Simulation summary

| Formula | Space group | Method | Result |
|---|---|---|---|
| C14H9CuN6S | Ama2 | r²SCAN+rVV10 | nearest-neighbour bond length d(C–H) 1.08 Å; nearest-neighbour bond length d(C–N) 1.17 Å; distance between nearest carbon atoms 1.38 Å; nearest-neighbour bond length d(C–S) 1.64 Å; nearest-neighbour bond length d(Cu–N) 1.92 Å |
| SrAgAl6 | P4/mmm | DFT (r2SCAN) | distance between nearest aluminum atoms 2.59 Å; nearest-neighbour bond length d(Ag–Al) 2.64 Å; nearest-neighbour bond length d(Sr–Al) 3.38 Å |